Compound & Symmetry & System & Method & Remark & Result & lab value \\
\hline
Zr3TcH8 & Pm-3m & - & r2SCAN & - & formation energy from the elements -0.44 eV atom⁻¹ & - \\
trigonal Hf₂SSe₂Te & P3m1, #156 & neutral antisite Se on the S sublattice, 24 atoms per supercell, pure elements as reference & r2SCAN+D3(BJ) & - & E_f 0.37 eV & - \\
GaGe2Te & P-3m1 & - & r2SCAN+D4 & - & formation energy from the elements -0.21 eV atom⁻¹ & - \\
monoclinic Sb₃GaSe₂Te₄ & Cm, #8 & nanosheet, 1L nanosheet & PBE+D3(BJ) & - & cleavage energy 0.45 J/m2 & - \\
orthorhombic Zn₃Se₂Br₂ & Pmc2₁, #26 & - & a calculation of effective masses (r2SCAN on HSE06+D3's structure, without spin-orbit coupling) & or more & highest hole effective mass in any crystal direction 50 m_e & - \\
orthorhombic Ta₄Co₅Si₃ & Amm2, #38 & - & r2SCAN & - & magnetic moment per atom 0.07 μB/atom & - \\
orthorhombic BaCd₂ & Imma, #74 & - & r2SCAN & - & density 6.30 g/cc; cohesive energy (E_coh) 1.77 eV atom⁻¹; density of states at the Fermi level 0.58 per eV per atom & - \\
GeSiO4 & I-4 & - & RPBE & doubtful: it includes the strain energy of another functional's geometry & formation energy from the elements -1.97 eV atom⁻¹ & - \\
orthorhombic LiHgZn & Pnma, #62 & - & r2SCAN & - & formation energy from the elements -0.20 eV atom⁻¹ & - \\
trigonal GaSeI & P3m1, #156 & - & r2SCAN+D4 & - & formation energy from the elements -0.60 eV atom⁻¹ & - \\
triclinic LiCo₂FeO₆ & P1, #1 & - & r2SCAN+U & - & density 5.04 g/cc; energy relative to competing phases 114 meV atom⁻¹ & - \\
RePt & P4/mmm & - & r2SCAN & - & density 21.40 g/cc; cohesive energy (E_coh) 6.58 eV atom⁻¹; density of states at the Fermi level 0.99 per eV per atom & - \\
Sn2OF2 & Amm2 & - & HSE06+D3 & - & computed bandgap 2.16 eV & - \\
rhombohedral ordered In₀.₅Al₀.₅N & R3m, #160 & - & optB88-vdW & - & computed smallest direct gap 0.921 eV & In0.5Al0.5N (alloy, wurtzite, P63mc): optical gap 2.56 eV (film, sputtered on sapphire, degenerate n-type 10^20-10^21 cm-3, Burstein-Moss shifted) \\
trigonal Mn₂V₂O₇ & P3̄1m, #162 & - & r2SCAN+U & - & formation energy from the elements -2.31 eV atom⁻¹ & - \\
rutile MgF₂ & - & - & r2SCAN & - & formation energy from the elements -3.83 eV atom⁻¹ & formation enthalpy -268.4 kcal/mol (single crystal, 298.15 K, reaction calorimetry) \\